Calculations on LaPdCuGa (No. 160) with SG4 yield a conventional cell volume (hexagonal axes, Z = 3) of 235.9 Å³ and a volume per atom of 19.65 Å³. Calculations on VCo3 (Pm-3m) with PET-OMat-S (machine-learned potential) yield a unit cell volume of 43.46 Å³ and a number of formula units Z of 1. Calculations on rock salt cerium monoxide with MACE-MPA-0 (machine-learned potential) yield a unit cell volume (8 atoms) of 123.9 Å³. Calculations on AgCuO2 (No. 14) with r2SCAN yield a conventional cell volume (8 atoms) of 92.57 Å³. Calculations on ordered Cd0.5Zn0.5Te (No. 156) with PET-OMAD-S (machine-learned potential) yield a cell volume V (8 atoms) of 248.6 Å³ and a volume per atom of 31.07 Å³. Calculations on CuAuI2 (No. 72) with r2SCAN+rVV10 yield a conventional cell volume of 486.4 Å³, a number of formula units Z of 4 and a volume per atom of 30.40 Å³. Calculations on TaTiMn4 (No. 216) with AM05 yield a conventional cell volume (Z = 4) of 297.1 Å³. Calculations on MoB2 (I41/amd) with r2SCAN yield a unit cell volume (12 atoms) of 104.0 Å³ and a volume per atom of 8.670 Å³. With r2SCAN, we obtain for WRe2B (No. 62) a unit cell volume (Z = 4) of 202.2 Å³. Calculations on PtAgPb (No. 74) with LDA yield a conventional cell volume of 230.8 Å³ and a number of formula units Z of 4. Calculations on Zr7NbNi (No. 42) with r2SCAN yield a cell volume V of 750.2 Å³ and a number of atoms in the cell of 36. Calculations on WVS2Te2 (No. 156) with PBE+D3(BJ) yield a unit cell volume (6 atoms) of 120.7 Å³. Calculations on Fe6AlGaB (No. 174) with r2SCAN yield a unit cell volume (Z = 1) of 103.9 Å³. With r2SCAN+D3(BJ), we obtain for CuGaAs2Se6 (P-31c) a unit-cell volume (Z = 2) of 466.0 Å³ and a volume per atom of 23.30 Å³. Calculations on PdNi3Ge4 (Pm) with PET-OMat-S (machine-learned potential) yield a unit cell volume (Z = 1) of 115.3 Å³. With PET-MAD-S 1.6+D3(BJ) (machine-learned potential), we obtain for ordered Cd0.6Hg0.4Te (No. 160) a volume of the conventional unit cell (hexagonal axes) of 1040 Å³ and a number of atoms in the cell of 30. With r2SCAN, we obtain for CoPtO2 (platinum cobalt oxide) (No. 166) a unit cell volume (hexagonal axes) of 122.8 Å³ and a number of formula units Z of 3. Calculations on BaMgZn2Ge2 (No. 12) with PET-OMat-S (machine-learned potential) yield a unit cell volume (12 atoms) of 269.4 Å³ and a volume per atom of 22.45 Å³. Calculations on U3Os2NiAl3 (No. 189) with PBEsol yield a volume of the conventional unit cell of 157.9 Å³ and a number of atoms in the cell of 9. With TM, we obtain for MgIn2SnN4 (No. 25) a unit cell volume (Z = 1) of 112.9 Å³ and a volume per atom of 14.12 Å³. Calculations on MnFeCr4S8 (No. 216) with PBEsol (remark: not the ground state) yield a unit-cell volume (56 atoms) of 963.3 Å³. With r2SCAN, we obtain for V2Ni4Pt3 (C2/m) a volume of the unit cell (18 atoms) of 226.4 Å³. Calculations on beta-Zr (Im-3m) with PBE yield a unit cell volume of 45.65 Å³ and a number of atoms in the cell of 2. Calculations on Mg3Ru2In5 (Cmcm) with r2SCAN yield a unit cell volume (Z = 8) of 1749 Å³. Calculations on ThIrPt2B (No. 99) with r2SCAN yield a conventional cell volume (Z = 1) of 82.10 Å³. Calculations on Pb3STeSe (C2/m) with r2SCAN yield a unit cell volume (Z = 4) of 725.0 Å³. Calculations on Sr2IrPdN (No. 123) with r2SCAN yield a conventional cell volume (5 atoms) of 108.8 Å³ and a volume per atom of 21.75 Å³. Calculations on FeRu3 (No. 139) with r2SCAN (remark: not the ground state) yield a cell volume V (Z = 2) of 105.7 Å³ and a volume per atom of 13.21 Å³. With PBE, we obtain for TiCuAl (No. 63) a conventional cell volume of 353.0 Å³ and a number of atoms in the cell of 24. Calculations on GdCuGe (No. 194) with PET-OMat-S (machine-learned potential) yield a unit-cell volume of 118.5 Å³ and a number of atoms in the cell of 6. Calculations on CsCl-type ScZn with PBEsol yield a volume of the conventional unit cell of 36.06 Å³ and a number of atoms in the cell of 2. With r2SCAN, we obtain for CaPt3B (No. 99) a conventional cell volume of 78.55 Å³ and a number of formula units Z of 1.